Calculated properties

Q: What does TPSS give for NaY2FeO6 (R-3) (remark: another spin order may be lower)?
A: The total magnetic moment per formula unit is 3.0 μB.

Task: estimate the HSE06+D3 result for CuHgSeBr (Pmma).
Answer: total magnetic moment per formula unit 0.00 μB

Q: What does r2SCAN+rVV10 give for FeW4(N3)23NBr (P1)?
A: The total magnetic moment per formula unit is 0.00 μB.

Task: estimate the r²SCAN result for NbMnCo2 (Fm-3m).
Answer: total magnetic moment per formula unit 6.0 μB

Q: What does r²SCAN give for Cs2ThCl6 (Fm-3m)?
A: The total magnetic moment per formula unit is 0.00 μB.

Task: estimate the HSEsol result for CsAl(PO4)F (P213).
Answer: total magnetic moment per formula unit 0.00 μB

Task: estimate the r²SCAN result for full-Heusler Co2TiGe.
Answer: total magnetic moment per formula unit 2.0 μB

Task: estimate the r²SCAN result for TiVMn (P4/nmm).
Answer: total magnetic moment per formula unit 0.00 μB